{"compound": "hexagonal TiW₂S₆", "space_group": "P6̄m2, #187", "method": "GFN1-xTB (tight binding)", "remark": "doubtful: it relaxed to a cell whose proportions differ from the given one's by over 8%", "electronic DOS in a window of about ±0.2 eV centered on the Fermi energy [states/eV per atom]": 0.450}
{"compound": "tetragonal AlNi₂Mo", "space_group": "P4/mmm, #123", "system": "+3% [110]/[001] shear strain", "method": "r2SCAN meta-GGA", "mean NN distance [Å]": 2.469, "d_min(Ni–first shell) [Å]": 2.421, "distance from Ni to its farthest first-shell neighbor [Å]": 2.696}
{"compound": "trigonal Cd₂HgS₂Se", "space_group": "P3m1, #156", "system": "at the lattice parameters of HgZn₂S₂Se", "method": "DFT (PBEsol)", "mean NN distance [Å]": 2.411, "average Cd-site bond length (4 nearest neighbors) [Å]": 2.412}
{"compound": "monoclinic MnB₂O₄", "space_group": "C2/c, #15", "method": "r²SCAN+U", "46 component of the elastic stiffness tensor in Voigt notation [GPa]": -38.4}
{"compound": "Ta2SnO6", "space_group": "C2/c", "system": "+2% uniaxial strain along [010], other dimensions held", "method": "r²SCAN+D3(BJ)-ATM", "theoretical minimum direct band gap [eV]": 2.511}
{"compound": "hexagonal ordered Ta₀.₅Nb₁.₅S₃", "space_group": "P6₃22, #182", "method": "r2SCAN meta-GGA", "valence-band separation Ev1 − Ev2 within the VBM spin channel [eV]": 0.00}
{"compound": "hexagonal Al₆Ag₆Mg", "space_group": "P6/mmm, #191", "method": "r2SCAN meta-GGA", "11 component of the elastic stiffness tensor in Voigt notation [GPa]": 121, "12 component of the elastic stiffness tensor in Voigt notation [GPa]": 71.3, "13 component of the elastic stiffness tensor in Voigt notation [GPa]": 61.3, "33 component of the elastic stiffness tensor in Voigt notation [GPa]": 166, "44 component of the elastic stiffness tensor in Voigt notation [GPa]": 11.3}
{"compound": "L10 manganese aluminum", "method": "r2SCAN meta-GGA", "magnetic moment [μB/atom]": 0.00}